When monoclinic FeZnSi2N4 (space group No. 4) is calculated with DFT (r2SCAN), the net magnetic moment is 0.0 μB per atom.
We ran DFT (r2SCAN) on cubic MnCrMoV (space group No. 216) and found that its net magnetic moment is 0.1 μB per atom.
We ran DFT (r2SCAN) on YCoRu (space group Imma) and found that its net magnetic moment is 0.0 μB per atom.
When orthorhombic Ni3LaSi2 (space group No. 74) is calculated with DFT (r2SCAN), the net magnetic moment is 0.0 μB per atom.
When tetragonal Cu2RbF4 (space group No. 88) is calculated with DFT (r2SCAN), the net magnetic moment is 0.1 μB per atom.
We ran DFT (r2SCAN) on GSO (gadolinium oxyorthosilicate) and found that its net magnetic moment is 0.0 μB per atom.
We ran DFT (r2SCAN) on tetragonal CoSr2SbN (space group No. 123) and found that its net magnetic moment is 0.0 μB per atom.
We ran DFT (r2SCAN) on löllingite-type ruthenium diarsenide and found that its net magnetic moment is 0.0 μB per atom.